With r2SCAN+rVV10, we obtain for CsHf4Si6Te2 (Cmmm) a unit cell volume of 534.0 Å³ and a number of formula units Z of 2.
With DFT-PBE, we obtain for zinc-blende niobium nitride a unit cell volume of 108.3 Å³, a number of formula units Z of 4 and a volume per atom of 13.54 Å³.
Calculations on triclinic Cd2SnSiAsSb3 (P1, #1) with PET-OMat-S (machine-learned potential) yield a unit cell volume of 256.2 Å³, a number of atoms in the cell of 8 and a volume per atom of 32.03 Å³.
Calculations on Cd4GeSiO8 (I-4) with SevenNet-0 (machine-learned potential) yield a unit cell volume (28 atoms) of 413.0 Å³.
With DFT-r2SCAN, we obtain for monoclinic Li2AgO2 (C2/m, #12) a unit cell volume of 104.0 Å³ and a number of atoms in the cell of 10.
Calculations on orthorhombic Mo2B3 (Imm2, #44) with MS2 yield a unit cell volume (10 atoms) of 96.46 Å³ and a volume per atom of 9.646 Å³.
Calculations on InAl3P4 (I4/mmm) with CHGNet 0.3.0 (machine-learned potential) yield a unit cell volume (16 atoms) of 282.6 Å³.
With r2SCAN+rVV10, we obtain for Al2Te3 (R-3m) a unit cell volume (hexagonal axes) of 410.1 Å³ and a number of formula units Z of 3.
With DFT-r2SCAN, we obtain for tetragonal PrNi2As2 (P4/nmm, #129) a unit cell volume (Z = 2) of 167.3 Å³.
With HSE12s, we obtain for tetragonal InPdCu2Sn8 (I4/mmm, #139) a unit cell volume (24 atoms) of 588.5 Å³ and a volume per atom of 24.52 Å³.
Calculations on pyrochlore calcium pyroantimonate with DFT-r2SCAN yield a unit cell volume of 1107 Å³, a number of atoms in the cell of 88 and a volume per atom of 12.58 Å³.
Calculations on orthorhombic AgCu2Sn (Pmn2_1, #31) with DFT-PBEsol yield a unit cell volume (8 atoms) of 122.9 Å³ and a volume per atom of 15.37 Å³.
Calculations on orthorhombic Y2NiGe6 (Cmce, #64) with DFT-r2SCAN yield a unit cell volume (Z = 8) of 1361 Å³ and a volume per atom of 18.90 Å³.
Calculations on orthorhombic MgHg2Se3 (Cmc2_1, #36) with r2SCAN+rVV10 yield a unit cell volume (Z = 4) of 670.6 Å³ and a volume per atom of 27.94 Å³.
Calculations on triclinic Cu2Te2Se (P-1, #2) with DFT-r2SCAN yield a unit cell volume of 243.8 Å³, a number of formula units Z of 2 and a volume per atom of 24.38 Å³.
Calculations on orthorhombic TiPtO4 (Imm2, #44) with rev-vdW-DF2 yield a unit cell volume of 520.2 Å³ and a number of atoms in the cell of 48.